{"compound": "cubic hafnium(IV) nitride", "system": "-3% uniaxial strain parallel to [110]", "method": "r²SCAN", "remark": "without LO-TO splitting", "highest optical phonon frequency at Γ [cm-1]": 713}
{"compound": "Sr₂(CN₂)ICl", "space_group": "Cm", "method": "r²SCAN", "mean Bader basin volume V_Bader of Sr [Å³]": 19.4, "mean Bader basin volume V_Bader of C [Å³]": 7.0, "mean Bader basin volume V_Bader of N [Å³]": 19.0, "mean Bader basin volume V_Bader of I [Å³]": 54.4, "mean Bader basin volume V_Bader of Cl [Å³]": 35.1}